Computed values

intermetallic Fe₄Pt₃Ag₂ in C2/m was studied in PBEsol, where its ⟨dNN⟩ (Ag site, 12-fold coordination) equals 2.710 angstrom.